Computed values

When Pd3NaSi2 [Imm2, orthorhombic] is calculated with r2SCAN meta-GGA, the B0 is 115 GPa.